Calculated properties

- hexagonal NaGaSe₂ (P-6m2): PBE+D3(BJ) (remark: doubtful) unit cell volume (Z = 2) 214.6 Å³
- orthorhombic ordered Mg₀.₅Hg₀.₅Te (Amm2): DFT-HSE06 unit-cell volume (16 atoms) 558.2 Å³, volume per atom 34.88 Å³
- orthorhombic ordered In₀.₇₅Ga₀.₂₅As (Pmm2): DFT-PBEsol cell volume 213.9 Å³, number of atoms in the cell 8
- cubic Cs₂NaGaF₆ (Fm-3m): DFT-PBEsol cell volume V 649.2 Å³, number of formula units Z 4
- tetragonal Li₄La₂BeSiO₈ (P-42m): DFT-HSE06 cell volume (Z = 1) 169.6 Å³, volume per atom 10.60 Å³
- C49 TiSi2 (Cmcm): DFT-PBEsol cell volume (Z = 4) 166.9 Å³
- monoclinic TlAsSe₂ (P2₁/c): vdW-DF-cx conventional cell volume 1695 Å³, number of formula units Z 16
- IrAg2Zn8 (Immm): DFT-PBEsol volume of the conventional unit cell (Z = 2) 321.5 Å³
- Sr7RuBi2 (Cmc21): r2SCAN+rVV10 volume of the conventional unit cell 1552 Å³, number of atoms in the cell 40
- orthorhombic PtNiSi (Amm2): MACE-MPA-0 (machine-learned potential) conventional cell volume 238.1 Å³, number of formula units Z 6
- TiP2O7 (Pa-3): DFT-r2SCAN conventional cell volume (40 atoms) 539.6 Å³, volume per atom 13.49 Å³
- rocksalt SnTe (Fm-3m): CHGNet 0.3.0 (machine-learned potential) volume of the unit cell (Z = 4) 264.2 Å³, volume per atom 33.02 Å³
- Cs4RbTlBi2 (P-6m2): r2SCAN+rVV10 unit cell volume (8 atoms) 402.4 Å³
- monoclinic PrScPt₂Ge₂ (C2/m): MACE-MPA-0 (machine-learned potential) cell volume (12 atoms) 240.2 Å³, volume per atom 20.02 Å³
- rhombohedral Zr₃Nb₃N₄ (R32): DFT-HSE06 unit-cell volume (hexagonal axes) 394.1 Å³, number of atoms in the cell 30, volume per atom 13.14 Å³
- trigonal ordered Ga₀.₆₂₅Al₀.₃₇₅N (P3m1): PET-OMat-S (machine-learned potential) unit cell volume (16 atoms) 181.2 Å³, volume per atom 11.33 Å³